| Crystal | Symmetry | Theory | Result |
|---|---|---|---|
| rhombohedral CoNiAl4 | R-3m | GGA-PBE | unit cell volume (hexagonal axes) 273.6 Å³; number of atoms in the cell 18; volume per atom 15.20 Å³ |
| orthorhombic TiNiGe2 | Pmn2_1 | GGA-PBEsol | unit cell volume 114.5 Å³; number of atoms in the cell 8 |
| triclinic PtSc7Mo12O48 | P1 | r²SCAN | unit cell volume 1225 Å³; number of atoms in the cell 68 |
| PbGa | I-4m2 | GGA-PBE | unit cell volume 105.7 Å³; number of formula units Z 2 |
| orthorhombic Al5AsTe2Se2 | Immm | HSE | unit cell volume 430.8 Å³; number of formula units Z 2 |
| orthorhombic La2PdNiSi4 | Amm2 | GGA-PBE | unit cell volume (Z = 2) 309.7 Å³; volume per atom 19.35 Å³ |
| Yb3Ga4Ge6 | C2/m | r²SCAN | unit cell volume (52 atoms) 1078 Å³ |
| orthorhombic CuScSnSe3 | Ama2 | r²SCAN | unit cell volume 543.1 Å³; number of formula units Z 4 |
| hexagonal GdPd3Ga2 | P6/mmm | PBE+U | unit cell volume (18 atoms) 331.2 Å³ |
| orthorhombic Mn2InB2 | Cmmm | GGA-PBEsol | unit cell volume 101.9 Å³; number of atoms in the cell 10 |
| orthorhombic SrLa3VO8 | Cmcm | r²SCAN | unit cell volume 843.4 Å³; number of atoms in the cell 52 |
| tetragonal KLaSn2S6 | P4/mmm | GGA-PBEsol | unit cell volume 244.8 Å³; number of formula units Z 1 |
| tetragonal Na2CaBr4 | I4/mmm | GGA-PBEsol | unit cell volume (14 atoms) 470.1 Å³ |
| cubic CsK3F4 | Pm-3m | PBE+D3(BJ) | unit cell volume 176.3 Å³; number of formula units Z 1 |
| monoclinic Ac2AsN | P2_1/m | r²SCAN | unit cell volume 224.2 Å³; number of atoms in the cell 8; volume per atom 28.02 Å³ |
| wurtz-stannite Ag2CdGeS4 | - | r2SCAN+rVV10 | unit cell volume (Z = 2) 362.1 Å³ |
| tetragonal NiPdSi | P4/nmm | r²SCAN | unit cell volume (6 atoms) 82.38 Å³ |
| tetragonal Sc3ZrRh4SbTe3 | P-42m | r2SCAN+rVV10 | unit cell volume (12 atoms) 246.1 Å³ |
| tetragonal CaIrGe3 | I4mm | r²SCAN | unit cell volume 194.8 Å³; number of formula units Z 2 |
| tetragonal CaCd15Zn16Se32 | I-4m2 | HSEsol | unit cell volume 3222 Å³; number of atoms in the cell 128 |
| monoclinic Cs2KYBr6 | C2/c | r2SCAN+rVV10 | unit cell volume (40 atoms) 1602 Å³; volume per atom 40.06 Å³ |
| orthorhombic Mg8B5N10I | Imma | r²SCAN | unit cell volume (96 atoms) 1413 Å³; volume per atom 14.72 Å³ |
| cubic LiLu2Ir | Fm-3m | r²SCAN | unit cell volume 309.3 Å³; number of atoms in the cell 16; volume per atom 19.33 Å³ |
| tetragonal LiYS2 | I-42d | GGA-PBEsol | unit cell volume (Z = 4) 396.3 Å³ |
| rock-salt indium phosphide | - | PBEsol+D3 | unit cell volume (Z = 4) 159.2 Å³; volume per atom 19.91 Å³ |
| forsterite (Mg2SiO4) | Pnma | MS2 | unit cell volume 287.8 Å³; number of atoms in the cell 28; volume per atom 10.28 Å³ |
| t-hafnia | - | MACE-MPA-0 (machine-learned potential) | unit cell volume 67.51 Å³; number of atoms in the cell 6; volume per atom 11.25 Å³ |
| monoclinic Pd6CuSb2 | C2/m | r²SCAN | unit cell volume (18 atoms) 285.7 Å³; volume per atom 15.87 Å³ |
| Ca26CrS27 | I4/mmm | r²SCAN | unit cell volume 2470 Å³; number of formula units Z 2 |
| tetragonal thallium monoselenide | - | MACE-MPA-0 (machine-learned potential) | unit cell volume (16 atoms) 497.1 Å³; volume per atom 31.07 Å³ |
| monoclinic BeMn3S4 | Cm | GGA-PBEsol | unit cell volume (16 atoms) 283.7 Å³; volume per atom 17.73 Å³ |
| orthorhombic Co3Ir | Immm | GGA-PBEsol | unit cell volume 92.99 Å³; number of atoms in the cell 8; volume per atom 11.62 Å³ |